Calculated properties

According to r2SCAN+U, Na5U2Cl12 [P-1] has a 6d-projected local density of states at the Fermi level per eV per uranium atom of 0.046, a 5f-projected local density of states at the Fermi level per eV per uranium atom of 4.88 and a 3p-projected local density of states at the Fermi level per eV per chlorine atom of 0.072.
According to r2SCAN meta-GGA, monoclinic Ca4Cu5Si3 [Cm] has a 3d-projected local density of states at the Fermi level per eV per calcium atom of 0.29, a 3d-projected local density of states at the Fermi level per eV per copper atom of 0.057 and a 3p-projected local density of states at the Fermi level per eV per silicon atom of 0.28.
At the r2SCAN meta-GGA level, monoclinic La4IrPt [C2/m] shows a 5d-projected local density of states at the Fermi level per eV per lanthanum atom of 1.02, a 4f-projected local density of states at the Fermi level per eV per lanthanum atom of 0.096, a 5d-projected local density of states at the Fermi level per eV per iridium atom of 0.14 and a 5d-projected local density of states at the Fermi level per eV per platinum atom of 0.083.
According to r2SCAN meta-GGA, orthorhombic CaZn2GaGe [Imm2] has a 3d-projected local density of states at the Fermi level per eV per calcium atom of 0.21, a 3d-projected local density of states at the Fermi level per eV per zinc atom of 0.008, a 4s-projected local density of states at the Fermi level per eV per gallium atom of 0.049, a 4p-projected local density of states at the Fermi level per eV per gallium atom of 0.19, a 4s-projected local density of states at the Fermi level per eV per germanium atom of 0.014 and a 4p-projected local density of states at the Fermi level per eV per germanium atom of 0.17.